Computed values

ordered ZnPb2I5.5Br0.5 (Pm) by rVV10 => enthalpy of formation -0.9 eV per atom
Cu1 Mg2 O8 V2 (P21/c) by DFT (r2SCAN) => mean Cu spin magnetic moment including the spin polarization it induces 1 μ_B
Pd1 Rh2 (P-3m1) by DFT (r2SCAN) => a-axis length 2.713 Å, c 6.638 Å
C10H14MnO9 (P-1) by r2SCAN+rVV10 => energy above the convex hull 166 meV atom⁻¹, crystal binding energy relative to isolated atoms 4.77 eV per atom, density 1.90 g/cm3
ErCu2Ge2 (I4/mmm) by DFT (r2SCAN) => enthalpy of formation -0.5 eV per atom
Er2(C2O4)(HPO3)2·4H2O (P-1) by DFT (r2SCAN) => optical permittivity ε_opt 2.61, vibrational part of the static dielectric constant 3.49, optical index n 1.61, birefringence magnitude 0.087, reflectance R (hν < E_g) 0.055, α_e 25.3 Å³ per formula unit
Pb1 Ra2 (Pnma), (102)-oriented surface by DFT (r2SCAN) => specific surface energy 0.5 J m-2
cubic CoAl(110) grown on cubic antiperovskite Ca3PN(110) by r2SCAN+rVV10 => minimum interfacial distance 2.76 Å, interfacial dipole shift 2.76 eV
As2 Ba2 O1 Zn2 (C2/m), at 300 K by DFT (r2SCAN) => grain-interior phonon thermal conductivity parallel to a at 100 nm grain size 1.8 W/(m·K), lattice thermal conductivity along the b axis within a single 100 nm grain 2.3 W/(m·K), κ_L along c in a single 100 nm grain 1.4 W/(m·K)
hexagonal Ru2B3(10-11) grown on tetragonal Cu2HgSiTe4(001) by r2SCAN+rVV10 => minimum interfacial distance 2.02 Å, interfacial dipole shift 0.35 eV
C14H16N2S (P-1) by r2SCAN+rVV10 => occupation n_3p per S atom 3.9, S 3p-band center vs. VBM (occupied states) -3.97 eV
HfNi2Si2 (I4/mmm), (001) surface, ending in Hf over Si and, on the other side, ending in Si over 2 Ni by DFT (r2SCAN) => mean surface energy γ 2.28 J m-2, mean surface stress (f_xx + f_yy)/2 (tension positive) -0.6 N/m
hexagonal YCuO2(10-10) grown on SiO2(110) [I-42d] by r2SCAN+rVV10 => minimum interfacial distance 1.63 Å
As4 Ni4 Zr3 (I-42m) by DFT (r2SCAN) => V_zz(Ni) -2.37 ×10²¹ V/m², η of the EFG at Ni 0.33, absolute value of the nuclear quadrupole coupling constant of nickel 9.28 MHz, max. NQR freq. (Ni) 4.72 MHz
orthorhombic LiC(011) grown on triclinic In4Sn3O12(001), coincidence cell 2 by r2SCAN+rVV10 => work of separation 1.41 J m-2, minimum interfacial distance 1.82 Å, interfacial dipole shift -1.45 eV
C15H11ClO2 (P-1) by r2SCAN+rVV10 => C44 3.8 GPa, C55 7.6 GPa, C66 4.9 GPa, C14 0.3 GPa, C15 0.5 GPa, C16 -0.8 GPa
Ba1 Cu2 O2 (I41/amd), Fe_Cu by r2SCAN with HSE06 band edges => spectral width of the emission at T = 300 K (h⁺ capture, initial q = 0) 0.32 eV
Ag3 Al1 Ca2 Ga4 (P-4m2) by DFT (r2SCAN) => CIE L* 78, CIE 1976 a* coordinate 5, b* (CIELAB color) 6, chroma C* 8
amorphous Ge37Te63 by r2SCAN+rVV10 (remark: a learned potential made the glass; its conductivities tend to be high) => minimum thermal conductivity κ_min at 300 K from the Cahill model 0.27 W/(m·K), Cahill–Pohl κ_min in the high-temperature limit 0.27 W/(m·K), longitudinal acoustic velocity 2.38 km s⁻¹, transverse speed of sound 1.29 km s⁻¹
Cu1 Ga6 La1 (P4/mmm) by DFT (r2SCAN) => worst-axis ρ_0λ 33.9 ×10⁻¹⁶ Ω m²
Ru2 Sc8 Sn1 (Imm2) by DFT (r2SCAN) => ω_p 1.48 eV, square root of the mean-square Fermi velocity 1.96 ×10⁵ m/s, ρλ 46.8 ×10⁻¹⁶ Ω m², smallest principal plasma frequency 1.11 eV, maximum Drude plasma frequency 1.71 eV, electrical resistivity times electron mean free path (ρ·λ) for transport along the best axis 38.2 ×10⁻¹⁶ Ω m²
La3HfN4 (Cmmm) by DFT (r2SCAN) => V_zz(Hf) -19.9 ×10²¹ V/m², η of the EFG at Hf 0.41, absolute value of the nuclear quadrupole coupling constant of hafnium 1619 MHz, max. NQR freq. (Hf) 341 MHz
Ba1 Cu1 Sr1 (P1), Zn_Cu (site 2 of 2), 1 in 12 by DFT (PBEsol) => a-axis length 4.326 Å, b lattice parameter 7.435 Å, c 8.031 Å, mean dopant-site bond length (CN = 2) 2.467 Å, relative variation of the volume per atom 0.230 %
In2 Pt3 (P63/mmc), (10-12)-oriented surface by DFT (r2SCAN) => electron work function 4.8 eV